DFT results

Task: estimate the r2SCAN meta-GGA result for tetragonal As2BaMn2O in P4/mmm.
Answer: unit cell volume 113.8 Å³, number of atoms in the cell 6 and volume per atom 18.96 Å³

Task: estimate the r2SCANh+SOC result for monoclinic Ag2CaSSiTe3 in Cm.
Answer: volume of the conventional unit cell (16 atoms) 471.9 Å³

Task: estimate the r2SCAN meta-GGA result for Ca2Pd6B in Fm-3m.
Answer: unit cell volume 572.8 Å³ and number of atoms in the cell 36

Q: What does r2SCAN meta-GGA give for cubic intermetallic Rh2NbIn in Fm-3m?
A: The unit cell volume is 260.2 Å³, the number of atoms in the cell is 16 and the volume per atom is 16.26 Å³.

Q: What does r2SCAN+rVV10 give for CPbTi2 MAX phase?
A: The unit cell volume is 123.3 Å³ and the number of formula units Z is 2.

Task: estimate the r2SCAN+SOC result for tetragonal intermetallic Ta3TiRh2 in P4mm.
Answer: cell volume 97.90 Å³ and number of atoms in the cell 6

Q: What does GGA-PBEsol give for Rb3FeH6 in Fm-3m?
A: The volume of the unit cell is 614.0 Å³ and the number of formula units Z is 4.

Q: What does r2SCAN meta-GGA give for cubic intermetallic Ir2CdGa in Fm-3m?
A: The conventional cell volume is 243.7 Å³ and the number of atoms in the cell is 16.

Task: estimate the SCAN+rVV10 result for tetragonal Ag2MgS4Si in I-42m.
Answer: volume of the conventional unit cell (Z = 2) 339.6 Å³

Task: estimate the SevenNet-l3i5 (machine-learned potential) result for rhombohedral S4Se4Ti3W in R3m.
Answer: volume of the unit cell (hexagonal axes, 36 atoms) 755.5 Å³

Q: What does r2SCAN meta-GGA give for monoclinic As4NiPd3TiZr2 in Pm?
A: The cell volume is 189.0 Å³ and the number of formula units Z is 1.

Q: What does r2SCAN meta-GGA give for orthorhombic cesium lithium phosphide (CsLi2P) in Pmmn?
A: The volume of the conventional unit cell (Z = 2) is 202.0 Å³.

Q: What does GGA-PBEsol give for Sn3STe2 in P-3m1?
A: The unit cell volume is 170.2 Å³ and the number of atoms in the cell is 6.

Q: What does HSE06+D3 give for fcc Cs?
A: The unit-cell volume is 436.9 Å³ and the number of atoms in the cell is 4.

Q: What does HSE06 hybrid DFT give for C15b Cu4MgSn?
A: The cell volume is 351.9 Å³ and the number of atoms in the cell is 24.

Q: What does HSE06 hybrid DFT give for monoclinic strontium vanadium oxide (Sr2V2O7) in C2/m?
A: The cell volume (Z = 2) is 363.1 Å³ and the volume per atom is 16.51 Å³.

Q: What does revPBE+D3 give for K2ZnSn2Se6 in P4/ncc?
A: The unit cell volume (Z = 4) is 1265 Å³.

Q: What does r2SCAN meta-GGA give for ZrS in I41md?
A: The cell volume is 143.1 Å³, the number of atoms in the cell is 8 and the volume per atom is 17.89 Å³.

Task: estimate the HSEsol result for tetragonal silver aluminum telluride (AgAlTe2) in I-42d.
Answer: volume of the unit cell 477.0 Å³, number of atoms in the cell 16 and volume per atom 29.81 Å³

Task: estimate the GFN1-xTB (tight binding) result for triclinic C4GeSi5 in P1.
Answer: volume of the unit cell 133.3 Å³ and number of formula units Z 1

Q: What does GGA-PBEsol give for Hf2TiTaO8 in P2?
A: The volume of the unit cell (Z = 1) is 156.8 Å³.

Q: What does r2SCAN+SOC give for rhombohedral molybdenum tantalum carbide (MoTaC2) in R3m?
A: The unit-cell volume (hexagonal axes) is 159.9 Å³ and the number of formula units Z is 3.

Task: estimate the PBE+D3(BJ) result for monoclinic SSe3SnZr in Pm.
Answer: cell volume V 148.4 Å³ and number of formula units Z 1

Task: estimate the r2SCAN meta-GGA result for monoclinic scandium gallium arsenide (ScGa5As) in Cm.
Answer: volume of the conventional unit cell (154 atoms) 3052 Å³